Calculations on CuVTiTa (space group Ama2, #40) with r2SCAN meta-GGA yield a cell volume V of 238.0 Å³ and a number of formula units Z of 4. Calculations on Ta9Mn2Os4 (space group Cmm2) with DFT (PBE) yield a unit cell volume (60 atoms) of 976.8 Å³ and a volume per atom of 16.28 Å³.